r2SCAN meta-GGA predicts that YPd<sub>5</sub>Si [P4/mmm] has a resistivity–mean free path product along the worst axis of 34.1 ×10⁻¹⁶ Ω m².
HSE12s gives Cu<sub>3</sub>InAl<sub>2</sub> [P4/mmm] a density of states within about 0.2 eV of the Fermi energy of 0.224 states/eV per atom.